## InZnBa2 (P4/mmm, #123)
r2SCAN meta-GGA results
imaginary dielectric function ε2 (interband only) at 3 eV: 3.7
imaginary dielectric function ε2 (interband only) at 5 eV: 3.4

## Al3Pt4Ca2 (Cmce, #64)
r2SCAN meta-GGA results
imaginary dielectric function ε2 (interband only) at 3 eV: 9.4
imaginary dielectric function ε2 (interband only) at 5 eV: 5.5

## LaCu (Pnma)
r2SCAN meta-GGA results
imaginary dielectric function ε2 (interband only) at 3 eV: 8.4
imaginary dielectric function ε2 (interband only) at 5 eV: 5.6

## AgRh2Mg6 (P42/mnm, #136)
r2SCAN meta-GGA results
imaginary dielectric function ε2 (interband only) at 0.5 eV: 79
imaginary dielectric function ε2 (interband only) at 0.75 eV: 57
imaginary dielectric function ε2 (interband only) at 1 eV: 37
imaginary dielectric function ε2 (interband only) at 1.25 eV: 22
imaginary dielectric function ε2 (interband only) at 1.5 eV: 14
imaginary dielectric function ε2 (interband only) at 2 eV: 12

## LiSbPo2 (C2/c, #15)
r2SCAN+rVV10 results
imaginary dielectric function ε2 (interband only) at 3 eV: 10
imaginary dielectric function ε2 (interband only) at 5 eV: 5.4

## BaCu2Ga3 (P6/mmm)
r2SCAN meta-GGA results
imaginary dielectric function ε2 (interband only) at 3 eV: 9.8
imaginary dielectric function ε2 (interband only) at 5 eV: 6.8

## Ni5S4 (I-42m)
r2SCAN meta-GGA results
imaginary dielectric function ε2 (interband only) at 0.5 eV: 104
imaginary dielectric function ε2 (interband only) at 0.75 eV: 65
imaginary dielectric function ε2 (interband only) at 1 eV: 36
imaginary dielectric function ε2 (interband only) at 1.25 eV: 20
imaginary dielectric function ε2 (interband only) at 1.5 eV: 12
imaginary dielectric function ε2 (interband only) at 2 eV: 9.7

## TaRh2Si (Cmcm, #63)
r2SCAN meta-GGA results
imaginary dielectric function ε2 (interband only) at 3 eV: 22
imaginary dielectric function ε2 (interband only) at 5 eV: 9.3